First-principles data

Within r2SCAN+U, K2NaCoN6O12 (Fm-3) is found to have a bulk modulus B_0 of 31 GPa.

InAl2P2Bi (Cm) was studied in GGA-PBEsol, where its bulk modulus B_0 equals 63 GPa.

ZrMgK2Se4 (P2/m) was studied in PET-MAD-S 1.6 (machine-learned potential), where its bulk modulus B_0 equals 42 GPa.

Within r2SCAN meta-GGA, Sc2C (R-3m) is found to have a bulk modulus B_0 of 85 GPa.

Sn6Ta6La (P6/mmm) was studied in r2SCAN meta-GGA, where its bulk modulus B_0 equals 138 GPa.

Within r2SCAN meta-GGA, Hf3K2OF12 (R-3m) is found to have a bulk modulus B_0 of 65 GPa.

TiSc3 (Imm2) was studied in r2SCAN meta-GGA, where its bulk modulus B_0 equals 63 GPa.

MnVHf (Imma) was studied in r2SCAN meta-GGA, where its bulk modulus B_0 equals 114 GPa.

Within PET-OMat-S (machine-learned potential), Ti2RuNi2Pt5 (P4/mmm) is found to have a bulk modulus B_0 of 209 GPa.

SrIn2SnO6 (R3) was studied in GGA-PBEsol, where its bulk modulus B_0 equals 140 GPa.

C2H9Ag2N2S3Sb (Pc) was studied in r2SCAN+rVV10, where its bulk modulus B_0 equals 27 GPa.

Within GGA-PBEsol, ThK4O4 (C2/m) is found to have a bulk modulus B_0 of 30 GPa.

C10H7Br2NO2 (P-1) was studied in r2SCAN+rVV10, where its bulk modulus B_0 equals 13 GPa.

GaFeDy3Se7 (P63) was studied in r2SCAN meta-GGA, where its bulk modulus B_0 equals 57 GPa.

Y2CSe (R-3m) was studied in r2SCAN meta-GGA, where its bulk modulus B_0 equals 103 GPa.

Sr2MnTeO6 (P21/c) was studied in r2SCAN+U, where its bulk modulus B_0 equals 134 GPa.